DFT results

At the r²SCAN level, tetragonal Na1 P1 Pd1 S4 (I4/mcm, no. 140) (300 K) shows a median free path (heat carriers) of 7.0 nm, a median speed (heat carriers) of 3.0 km/s and a median lifetime (heat carriers) of 2.4 ps.

At the r²SCAN level, orthorhombic potassium stannate (Pnma, no. 62) (300 K) shows a median free path (heat carriers) of 2.5 nm, a median speed (heat carriers) of 2.3 km/s and a median lifetime (heat carriers) of 1.3 ps.